Simulation summary

ScInTeSe (11-20) surface (R3m)
functional: r²SCAN
surface energy: 0.46 J m-2

Ba₂NbWO₆ (Fm-3m)
functional: r²SCAN+U
density of states effective mass for electrons: 1.6 mₑ
effective density of states at the conduction band edge at 300 K: 5.1e+19 cm⁻³
E(next same-spin CB) − E(lowest CB): 0.71 eV
effective hole mass: 1.4 mₑ
hole density-of-states effective mass: 3.0 mₑ
Nv at 300 K: 1.3e+20 cm⁻³

NiPt3Te4 (Fmmm), +2% biaxial strain in the (001) plane
functional: r²SCAN
a-axis lattice constant: 7.911 Å
length of lattice vector b: 8.068 Å
lattice constant c: 13.22 Å
crystallographic density Dx: 9.085 g/cm3
mean nearest-neighbour distance: 2.557 Å
min. Ni–1NN distance: 2.521 Å

Ca₅CAs₂ (P-1)
functional: r²SCAN+rVV10
V/N: 24.9 A^3/atom

NbSi₂ on a BP(001) substrate
functional: r²SCAN
interfacial energy per unit area (γ_int): 1.92 J m-2

In₃Ga₃AlSb₇ (P1), neutral Alᵢ, relative to the pure elements, supercell of 28 atoms
functional: MS-PBEl
remark: doubtful: it includes the strain energy of another functional's geometry
defect formation enthalpy ΔHf: 1.87 eV

ErMg(111) (Pm-3m)/Cu(111) (Fm-3m) stack, lattice match 2
functional: r²SCAN+rVV10
interfacial work of separation: 2.61 J m-2
shortest film–substrate distance: 2.47 Å
contact potential difference Φ(film) − Φ(substrate): -2.10 eV

ScNiRh₄Ga₂ (P4/mmm)
functional: r²SCAN
net magnetic moment μ: 0.00 μB per atom